Simulation summary

When KMgFeF6 (space group Ima2) is calculated with r2SCAN+U, the total spin moment per formula unit is 0.00 μB. We ran r2SCAN on RbLu(SeO₄)₂ (space group #164) and found that its total spin moment per formula unit is 0.00 μB. We ran r2SCAN+D4 on TiTeSe (space group #11) and found that its total spin moment per formula unit is 0.00 μB. When calcium silicon nitride (space group #46) is calculated with r2SCANh, the total spin moment per formula unit is 0.00 μB. When NiAg (space group #123) is calculated with r2SCAN, the total spin moment per formula unit is 0.44 μB. We ran r2SCAN on Ni3Cu2Al (space group P4mm) (remark: the magnetic order is undecided) and found that its total spin moment per formula unit is 0.00 μB. When NiPS4 (space group P42/mcm) is calculated with r2SCAN, the total spin moment per formula unit is 0.00 μB. We ran PBE on In2GaV2Sb5 (space group Imm2) (remark: another spin order may be lower) and found that its total spin moment per formula unit is 4.0 μB.